First-principles data

TiU$_2$S$_5$ in Pnma was studied in r2SCAN (remark: has imaginary modes; without LO-TO splitting), where its top optical phonon equals 344 cm⁻¹.
Within r2SCAN, TiSc$_2$O$_5$ in Amm2 (remark: without LO-TO splitting) is found to have a top optical phonon of 743 cm⁻¹.
GaZnNiRu in F-43m was studied in PBEsol (remark: without LO-TO splitting), where its top optical phonon equals 239 cm⁻¹.
GaMn$_2$Cr in Fm-3m (+2.4% biaxial strain in (001), no Poisson relaxation) was studied in PBEsol (remark: doubtful; without LO-TO splitting), where its top optical phonon equals 259 cm⁻¹.
BiIrTi in F-43m (under an applied pressure of 2 GPa) was studied in r2SCAN (remark: without LO-TO splitting), where its top optical phonon equals 209 cm⁻¹.
Within r2SCAN, YLaS$_3$ in Cmcm (remark: without LO-TO splitting) is found to have a top optical phonon of 341 cm⁻¹.
Within PBEsol, γ-Ta$_2$Ba$_4$O$_9$ in P6$_3$/m (+2.4% [1-100] uniaxial strain, lateral dimensions fixed) (remark: without LO-TO splitting) is found to have a top optical phonon of 773 cm⁻¹.
MgSc$_2$O$_4$ in R3m was studied in r2SCAN (remark: without LO-TO splitting), where its top optical phonon equals 664 cm⁻¹.
Ba$_7$IrB$_6$O$_{18}$ in R-3 was studied in r2SCAN (remark: without LO-TO splitting), where its top optical phonon equals 1327 cm⁻¹.
Within CHGNet 0.3.0+D3(BJ) (machine-learned potential), C$_4$H$_{21}$NO$_6$ in P2$_1$/m (remark: without LO-TO splitting) is found to have a top optical phonon of 3312 cm⁻¹.
Ni$_3$N in P6$_3$22 was studied in r2SCAN (remark: without LO-TO splitting), where its top optical phonon equals 623 cm⁻¹.
Within r2SCANh, zinc-blende MgSe in F-43m (remark: without LO-TO splitting) is found to have a top optical phonon of 273 cm⁻¹.
V$_4$O$_3$F$_9$ in C2 was studied in r2SCAN+U (remark: has imaginary modes; without LO-TO splitting), where its top optical phonon equals 860 cm⁻¹.
Within PET-OMat-S (machine-learned potential), ε-InNi (remark: without LO-TO splitting) is found to have a top optical phonon of 233 cm⁻¹.
thortveitite-type In$_2$Ge$_2$O$_7$ was studied in HSE06 (remark: without LO-TO splitting), where its top optical phonon equals 1030 cm⁻¹.
MoN in P6$_3$/mmc (+1% uniaxial deformation along [0001]) was studied in MACE-MPA-0 (machine-learned potential) (remark: without LO-TO splitting), where its top optical phonon equals 611 cm⁻¹.
Cd6BeTe7 in R3m was studied in MACE-MPA-0 (machine-learned potential) (remark: without LO-TO splitting), where its top optical phonon equals 448 cm⁻¹.
Within PBEsol, AlGaB$_2$N$_4$ in R3m (remark: without LO-TO splitting) is found to have a top optical phonon of 1147 cm⁻¹.
GaMn$_3$Hf$_2$ in R-3m ((0001) plane strained biaxially by -0.5%) was studied in HSE06 (remark: without LO-TO splitting), where its top optical phonon equals 338 cm⁻¹.
Within r2SCAN, CuNiIrBa in R3m ((0001) plane strained biaxially by +1.6%) (remark: without LO-TO splitting) is found to have a top optical phonon of 221 cm⁻¹.
Ag2V2O7 in C2/m was studied in r2SCAN (remark: without LO-TO splitting), where its top optical phonon equals 926 cm⁻¹.
NaBC in P6$_3$/mmc (+3% biaxial strain in (0001), no Poisson relaxation) was studied in r2SCAN (remark: without LO-TO splitting), where its top optical phonon equals 942 cm⁻¹.
Within PET-MAD-S 1.6 (machine-learned potential), YScAu2Sn2 in P3m1 (remark: without LO-TO splitting) is found to have a top optical phonon of 206 cm⁻¹.
Within r2SCAN, YAuSi in P-6m2 (remark: doubtful: it relaxed to a cell whose proportions differ from the given one's by over 8%; without LO-TO splitting) is found to have a top optical phonon of 326 cm⁻¹.